alpha-NbO2 in I41/a by r²SCAN+SOC => unit cell volume (96 atoms) 1129 Å³, volume per atom 11.76 Å³